r2SCAN meta-GGA gives alpha-cupric nitrate a shear modulus G of 11.2 GPa, an elastic modulus of 27.5 GPa, a Poisson's ratio of 0.23, a crystal density of 2.64 g/cm^3, a bulk modulus of 16.0 GPa and an A^U of 2.6.
r2SCAN+U gives Na2Mn(SO4)2·2H2O [P2_1/c, no. 14] a shear modulus G of 21.7 GPa, an elastic modulus of 56.1 GPa, a Poisson's ratio of 0.29, a crystal density of 2.77 g/cm^3, a bulk modulus of 44.5 GPa and an A^U of 0.49. Experiment gives Na2Mn(SO4)2·2H2O (P21/c) a density of 2.824 g/cm³ (pycnometry).